[r²SCAN+rVV10] GdOBr (P4/nmm): volume = 20.3 Å³/atom